Crystal, Symmetry, Case, Method, Calculated gap at the face [eV]
Be4TeSe3, Pmn21, "face: (1 0 0), atoms: as cut", a search for surface states (r2SCAN), 2.53